First-principles data

compound	space group	system	theory	remark	result
rhombohedral K2Sn(NH2)6	#148	-	r2SCAN meta-GGA	-	V_zz(N) -6.55 ×10²¹ V/m²; N quadrupolar asymmetry parameter η_Q 0.69; absolute value of the nuclear quadrupole coupling constant of nitrogen 3.24 MHz; highest N NQR frequency 2.99 MHz
rhombohedral Ba2La2NiTe2O12	#148	600 K	r2SCAN+U	-	κ_L 1.6 W/m·K; isotopically pure lattice thermal conductivity 1.6 W/m·K; κ_L at 100 nm grain size 1.4 W/m·K; phononic thermal diffusivity 0.57 mm²/s; constant-volume heat capacity 2.83 MJ/(m³ K); heat-capacity-weighted anharmonic phonon linewidth as a percentage of frequency 5.8
Na2Sc2RhO6	C2/m	-	HSE06 hybrid DFT	-	calculated bandgap 1.80 eV
monoclinic Tl2Cu2HfSe4	#12	-	r2SCAN meta-GGA	-	lattice parameter a 14.38 angstrom; b-axis lattice constant 3.904 angstrom; unit-cell parameter c 7.963 angstrom; ρ 8.097 g/cm^3; nearest-neighbor distance averaged over all atoms 2.641 angstrom; β angle of the conventional unit cell 109.0 °
CdGaAlSe4	I-4	-	r2SCAN+rVV10 shifted to the HSE06 gap	-	refractive index extrapolated to infinite wavelength 2.48; electronic dielectric constant 6.13; 589 nm refractive index 2.64; birefringence in the long-wavelength limit 0.004; birefringence at a wavelength of 589 nm 0.004; photon energy at which the direct absorption coefficient reaches 1 μm⁻¹ 2.71 eV
rhombohedral Rb3PO3S	#161	-	HSE06 hybrid DFT	-	calculated bandgap 4.67 eV
tetragonal RbN3	#140	using the KN3 cell parameters	HSE06+BSE	-	electron–hole binding energy of the lowest direct excitonic state 2.851 eV; n_BSE(589 nm) 1.747
YAlTe3	Ama2	-	r2SCAN and r2SCAN+rVV10	-	refractive index for light polarized along the a axis 2.698; refractive index for light polarized along the b axis 2.316; refractive index for light polarized along the c axis 2.708
tetragonal ordered InAs0.5P0.5	#115	-	QSGW with the vertex	-	quasiparticle band gap from QSGW including vertex corrections 1.02 eV; smallest direct gap in vertex-corrected quasiparticle self-consistent GW 1.02 eV
tetragonal SrGaAlS4	#125	gallium-site vacancy (V_Ga), growth conditions giving the lowest defect formation energy	r2SCAN with HSE06 band edges	further charges may be stable	formation energy E_f of the defect with charge -3 for a Fermi level at the top of the valence band 9.15 eV
GeSbSe	C2/m	-	MACE-MPA-0+D3(BJ) (machine-learned potential)	-	volume 26.7 Å^3/atom
cubic NaCl(100) on an orthorhombic Ca2SnO4(010) substrate, lattice match 3	-	-	r2SCAN+rVV10	-	work of separation W_sep 0.580 J m⁻²; shortest interatomic distance across the interface 2.31 angstrom; interface dipole 0.844 eV